{"formula": "Ni4Pd3Co", "sg": "P4/mmm", "xc": "PBEsol+DMFT", "maximum long-time d-shell magnetic moment in the paramagnetic phase [μ_B]": 1.560, "maximum instantaneous local moment of a d shell [μ_B]": 1.880, "mass enhancement m*/m": 3.058}
{"formula": "TcLaSrN4", "sg": "P2_1/m", "xc": "r²SCAN + spin-orbit coupling", "electronic band gap at the r2SCAN+SOC level [eV]": 2.18}
{"formula": "Ga2Te5", "sg": "I4/m", "case": "palladium atom occupying a gallium lattice site, 1 out of 8", "xc": "r2SCAN", "lattice parameter along the a axis [Å]": 8.055, "cell length c [Å]": 7.051, "⟨d_NN⟩ (dopant site, 4-fold coordination) [Å]": 2.626, "relative change in volume per atom [%]": -0.478}
{"formula": "InAuSr", "sg": "Pnma", "case": "(100) surface plane, film thickness 15.3 Å", "xc": "HSE12s", "computed VBM–CBM gap [eV]": 0.00}
{"formula": "TiTe3O8", "sg": "Ia-3", "xc": "r2SCAN", "3d-projected electron count per Ti site in the occupied bands": 1.9, "occupied Ti 3d band center relative to the valence band maximum [eV]": -3.27, "5s-projected electron count per Te site in the occupied bands": 1.4, "occupied Te 5s band center relative to the valence band maximum [eV]": -7.84, "5p-projected electron count per Te site in the occupied bands": 1.8, "occupied Te 5p band center relative to the valence band maximum [eV]": -4.05}
{"formula": "SnAuLa", "sg": "F-43m", "xc": "r2SCAN", "k²_max (thickness-shear mode) [%]": 1.9, "maximum effective transverse piezoelectric coefficient e_31,f [C/m2]": 0.46, "maximum energy harvesting figure of merit [GPa]": 0.91}
{"formula": "stibivanite-2M (VSb2O5)", "xc": "r²SCAN+U", "enthalpy of formation [eV/atom]": -1.87}
{"formula": "SnTiScC", "sg": "P-3m1", "xc": "r2SCAN", "V_zz at the Sc nucleus [×10²¹ V/m²]": 1.76, "EFG asymmetry parameter η at the Sc site": 0.00, "Sc quadrupolar coupling magnitude [MHz]": 9.37, "Sc NQR frequency ν_NQR (highest line) [MHz]": 2.01, "V_zz at the Ti nucleus [×10²¹ V/m²]": 1.40, "EFG asymmetry parameter η at the Ti site": 0.00}
{"formula": "RuNbSi", "sg": "P-6m2", "case": "+1% equibiaxial strain in (10-10)", "xc": "r²SCAN+rVV10", "average volume per atom [Å³/atom]": 14.9}
{"formula": "Ce3CI5", "sg": "P-1", "xc": "r2SCAN", "d_NN(C–C) [Å]": 1.42, "closest Ce–C contact distance [Å]": 2.35, "closest Ce–I contact distance [Å]": 3.11}
{"formula": "Ga2Zn8Au", "sg": "C2/m", "xc": "r2SCAN", "density of states at the Fermi level [per eV per atom]": 0.25}
{"formula": "AmZn5", "sg": "P6/mmm", "xc": "r2SCAN", "wavelength of the reflectance dip [nm]": 490, "reflectivity at the bottom of the spectral dip [%]": 54}
{"formula": "In5LaBa4", "sg": "P4/mmm", "xc": "r2SCAN", "single-crystal elastic constant C11 [GPa]": 37.1, "single-crystal elastic constant C12 [GPa]": 23.5, "single-crystal elastic constant C13 [GPa]": 21.6, "single-crystal elastic constant C33 [GPa]": 41.4, "single-crystal elastic constant C44 [GPa]": 23.7, "single-crystal elastic constant C66 [GPa]": 26.7}
{"formula": "TiCaTeO6", "sg": "P-31c", "case": "mobile holes (h⁺)", "xc": "r²SCAN + spin-orbit coupling", "remark": "The holes are so heavy that they may hop rather than move in bands, which the calculation assumes", "Seebeck coefficient at 900 K and a carrier concentration of 1e+18 cm⁻³ [μV/K]": 883, "Seebeck coefficient at 900 K and a carrier concentration of 1e+19 cm⁻³ [μV/K]": 684, "Seebeck coefficient at 900 K and a carrier concentration of 1e+20 cm⁻³ [μV/K]": 486, "Seebeck coefficient at 900 K and a carrier concentration of 1e+21 cm⁻³ [μV/K]": 286}
{"formula": "Al6Ga3Ba2", "sg": "P-62m", "xc": "r2SCAN", "average net Bader charge per Ba atom [e]": 1.11, "average net Bader charge per Ga atom [e]": -1.64, "average net Bader charge per Al atom [e]": 0.45}
{"formula": "Ba2TmInSe5", "sg": "Cmc21", "case": "at 600 K", "xc": "r²SCAN+rVV10", "third-order force as a percentage of the second-order force for classical thermal displacements": 30, "Γ_4ph as a percentage of Γ_total for heat-carrying phonons": 12, "coherence contribution to lattice thermal conductivity in percent": 17}